{"compound": "BaPt2GaSn", "space_group": "No. 129", "method": "r²SCAN", "cell volume V (10 atoms) [Å³]": 228.4}
{"compound": "SC16 gallium arsenide", "method": "MACE-MPA-0 (machine-learned potential)", "unit-cell volume [Å³]": 353.7, "number of atoms in the cell": 16}
{"compound": "Mg4Ac4Ge4I3Br", "space_group": "No. 6", "method": "rev-vdW-DF2", "volume of the unit cell (16 atoms) [Å³]": 525.8, "volume per atom [Å³]": 32.86}
{"compound": "Lu2O3", "space_group": "Ia-3", "method": "r²SCAN", "unit cell volume (80 atoms) [Å³]": 1111}
{"compound": "Ru3RhAl4", "space_group": "Cmmm", "method": "PET-OMat-S (machine-learned potential)", "unit cell volume (Z = 2) [Å³]": 216.7, "volume per atom [Å³]": 13.54}
{"compound": "Pb2CdSe2Te", "space_group": "No. 164", "method": "PET-MAD-S 1.6 (machine-learned potential)", "cell volume [Å³]": 173.2, "number of formula units Z": 1}
{"compound": "Zr2VCu3", "space_group": "No. 123", "method": "r²SCAN", "unit cell volume (6 atoms) [Å³]": 93.48, "volume per atom [Å³]": 15.58}
{"compound": "MnAl2", "space_group": "No. 123", "method": "HSE", "remark": "doubtful", "conventional cell volume (Z = 1) [Å³]": 53.50}
{"compound": "Zr2Te", "space_group": "P63/mmc", "method": "SCAN", "unit cell volume (Z = 2) [Å³]": 145.5}
{"compound": "CsKH6SnO6", "space_group": "R3", "method": "SCAN", "conventional cell volume (hexagonal axes) [Å³]": 522.9, "number of atoms in the cell": 45, "volume per atom [Å³]": 11.62}
{"compound": "Ru2NiSnSi2", "space_group": "No. 123", "method": "HSE", "cell volume (6 atoms) [Å³]": 79.93, "volume per atom [Å³]": 13.32}
{"compound": "Cs2TlRhF6", "space_group": "No. 225", "method": "r²SCAN", "volume of the unit cell (Z = 4) [Å³]": 786.0}
{"compound": "Pb2Bi2STe4", "space_group": "R3m", "method": "r2SCAN+rVV10", "conventional cell volume (hexagonal axes) [Å³]": 906.6, "number of formula units Z": 3}
{"compound": "ScB2N3", "space_group": "No. 8", "method": "MACE-MPA-0 (machine-learned potential)", "volume of the conventional unit cell (Z = 4) [Å³]": 254.2}
{"compound": "Os3As2", "space_group": "No. 164", "method": "MS-B86bl", "cell volume [Å³]": 76.50, "number of formula units Z": 1}
{"compound": "In3GaN4", "space_group": "No. 115", "method": "LAK", "unit cell volume (8 atoms) [Å³]": 120.1}
{"compound": "Sc3C2Br", "space_group": "No. 164", "method": "r²SCAN", "cell volume (6 atoms) [Å³]": 95.25, "volume per atom [Å³]": 15.88}
{"compound": "HfZrPt2GaBi", "space_group": "No. 82", "method": "r2SCAN+D3(BJ)-ATM", "unit cell volume (24 atoms) [Å³]": 504.4}
{"compound": "AgTlSe2", "space_group": "No. 141", "method": "PET-OMat-S (machine-learned potential)", "cell volume V [Å³]": 385.6, "number of formula units Z": 4}
{"compound": "MgSiO3 (magnesium metasilicate)", "space_group": "No. 8", "method": "SevenNet-0 (machine-learned potential)", "remark": "doubtful: it relaxed to a cell whose proportions differ from the given one's by over 8%", "unit cell volume [Å³]": 211.4, "number of formula units Z": 4, "volume per atom [Å³]": 10.57}
{"compound": "BaSrYNbO6", "space_group": "No. 82", "method": "PET-OMAD-S (machine-learned potential)", "conventional cell volume (Z = 2) [Å³]": 287.2}
{"compound": "MgGa2SnN4", "space_group": "No. 25", "method": "SevenNet-l3i5 (machine-learned potential)", "volume of the conventional unit cell (8 atoms) [Å³]": 104.6}
{"compound": "ZrSiC2", "space_group": "No. 186", "method": "MACE-MPA-0 (machine-learned potential)", "cell volume (Z = 2) [Å³]": 108.1, "volume per atom [Å³]": 13.51}
{"compound": "A15 Mo3Ga", "method": "r²SCAN", "cell volume V (Z = 2) [Å³]": 120.5}